Crystal  Space group  Method  Remark  Result
La2MnScSe6  P21/c  r2SCAN+rVV10  -  total spin moment per formula unit 0.00 μB
Na2GeS3  P21/c  r2SCAN  -  magnetic moment per formula unit 0.00 μB
BeCN2  I-4m2  HSE06+D3  -  magnetic moment 0.00 μB/formula unit
TiIrBr6  C2  PBEsol  another spin order may be lower  net moment 1.00 μB/formula unit
LiGaGe3  Pmc21  r2SCAN  -  net moment 0.00 μB/formula unit
Gd3CuO6  Amm2  r2SCAN+U  the magnetic order is undecided  total magnetic moment 7.0 μB per formula unit
CdZnV4O12  P-1  r2SCAN  -  total spin moment 0.00 μB/formula unit
TiRhCoTl  F-43m  EV93  another spin order may be lower  net magnetic moment 1.06 μB per formula unit